When C11H19NO8 (space group #4) is calculated with r2SCAN+rVV10, the average Bader volume of C is 7.3 Å3, the average Bader volume of H is 5.0 Å3, the average Bader volume of O is 15.9 Å3 and the average Bader volume of N is 7.3 Å3. We ran r2SCAN+rVV10 on SrBi2Te4 (space group #166) and found that its average Bader volume of Sr is 20.3 Å3, its average Bader volume of Bi is 27.4 Å3 and its average Bader volume of Te is 43.8 Å3. When PbCdOF2 (space group Cmcm) is calculated with r2SCAN+rVV10, the average Bader volume of Pb is 20.8 Å3, the average Bader volume of Cd is 14.8 Å3, the average Bader volume of O is 14.3 Å3 and the average Bader volume of F is 13.6 Å3. We ran r²SCAN on Gd2YNi3Al3 (space group #38) and found that its average Bader volume of Gd is 17.8 Å3, its average Bader volume of Y is 15.5 Å3, its average Bader volume of Ni is 23.0 Å3 and its average Bader volume of Al is 14.5 Å3. We ran r2SCAN+rVV10 on Ba2Pt4BiSb3 (space group P-4m2) and found that its average Bader volume of Ba is 25.2 Å3, its average Bader volume of Pt is 25.2 Å3, its average Bader volume of Bi is 23.8 Å3 and its average Bader volume of Sb is 23.0 Å3. We ran r²SCAN on BaPdAgGe2 (space group I-4m2) and found that its average Bader volume of Ba is 25.0 Å3, its average Bader volume of Pd is 21.7 Å3, its average Bader volume of Ag is 20.6 Å3 and its average Bader volume of Ge is 21.4 Å3. When Cs2Cr(NO3)5 (space group #154) is calculated with r2SCAN+U, the average Bader volume of Cs is 36.4 Å3, the average Bader volume of Cr is 8.1 Å3, the average Bader volume of N is 6.1 Å3 and the average Bader volume of O is 15.9 Å3. When PbMgCr2O8 (space group #164) is calculated with r²SCAN, the average Bader volume of Pb is 20.4 Å3, the average Bader volume of Mg is 4.7 Å3, the average Bader volume of Cr is 7.1 Å3 and the average Bader volume of O is 16.4 Å3.